crystal & space group & theory & remark & net magnetisation per formula unit [Bohr magnetons] \\
\hline
MnAg & No. 221 & PBE & not the ground state & 4.16 \\
vanadium monoselenide & No. 63 & PBE0-1/3 & - & 0.00 \\
strontium selenogallate & No. 97 & r2SCAN+rVV10 & - & 0.00 \\
ScPd2Zn & No. 225 & r2SCAN & - & 0.00 \\
MnNiAl4 & No. 141 & r2SCAN & the magnetic order is undecided & 0.00 \\
BaRhFeO4 & No. 59 & PBE+U & - & 0.00 \\
RbNbTe3 & Pnna & r2SCAN+rVV10 & - & 0.00 \\
YNi & No. 141 & r2SCAN & - & 0.00 \\